Calculated properties

We ran DFT (r2SCAN) on SrYNiSe3 (C2/m) and found that its quadrupole coupling size (Ni) is 49.6 MHz and its highest NQR line (Ni) is 24.9 MHz.
When monoclinic AuCr(SO4)2 (C2/m) is calculated with r2SCAN+U, the quadrupole coupling size (S) is 2.98 MHz and the highest NQR line (S) is 1.61 MHz.
When orthorhombic Ti3NbIn (Cmcm) is calculated with DFT (r2SCAN), the quadrupole coupling size (In) is 176 MHz and the highest NQR line (In) is 29.4 MHz.
We ran DFT (r2SCAN) on triclinic BiZn2VO6 (P-1) and found that its quadrupole coupling size (V) is 1.45 MHz and its highest NQR line (V) is 0.281 MHz.
We ran r2SCAN+rVV10 on RbLiPaBr6 (P-31c) and found that its quadrupole coupling size (Li) is 0.0085 MHz, its highest NQR line (Li) is 0.0042 MHz, its field gradient Vzz (Br) is 6.69 ×10²¹ V/m², its field gradient's asymmetry (Br) is 0.76, its quadrupole coupling size (Br) is 50.0 MHz and its highest NQR line (Br) is 27.3 MHz.
We ran DFT (r2SCAN) on tetragonal SrAl3Ge (I4mm) and found that its quadrupole coupling size (Ge) is 7.57 MHz and its highest NQR line (Ge) is 1.26 MHz.
When triclinic C13H16ClCuN3O3 (P-1) is calculated with r2SCAN+rVV10, the quadrupole coupling size (Cl) is 7.06 MHz and the highest NQR line (Cl) is 3.84 MHz.
When monoclinic Cs2ReF7 (C2/c) is calculated with DFT (r2SCAN), the quadrupole coupling size (Re) is 1020 MHz and the highest NQR line (Re) is 299 MHz.
When monoclinic NiCo(TeO3)2 (C2) is calculated with r2SCAN+U, the quadrupole coupling size (Co) is 44.8 MHz, the highest NQR line (Co) is 8.89 MHz, the field gradient Vzz (Te) is -48.6 ×10²¹ V/m² and the field gradient's asymmetry (Te) is 0.25.
We ran r2SCAN+rVV10 on orthorhombic K2AuTaS4 (Fddd) and found that its quadrupole coupling size (Ta) is 371 MHz, its highest NQR line (Ta) is 76.2 MHz, its field gradient Vzz (S) is 8.18 ×10²¹ V/m², its field gradient's asymmetry (S) is 0.24, its quadrupole coupling size (S) is 13.7 MHz and its highest NQR line (S) is 6.93 MHz.
We ran r2SCAN+rVV10 on Cs2YbMgAs2 (P-4m2) and found that its quadrupole coupling size (Mg) is 5.11 MHz, its highest NQR line (Mg) is 1.53 MHz, its field gradient Vzz (As) is -11.3 ×10²¹ V/m², its field gradient's asymmetry (As) is 0.70, its quadrupole coupling size (As) is 84.6 MHz and its highest NQR line (As) is 45.7 MHz.
When LuNi2SiH (Cmcm) is calculated with DFT (r2SCAN), the quadrupole coupling size (Ni) is 4.30 MHz, the highest NQR line (Ni) is 2.29 MHz, the field gradient Vzz (Si) is 0.94 ×10²¹ V/m², the field gradient's asymmetry (Si) is 0.97, the field gradient Vzz (H) is 0.90 ×10²¹ V/m² and the field gradient's asymmetry (H) is 0.02.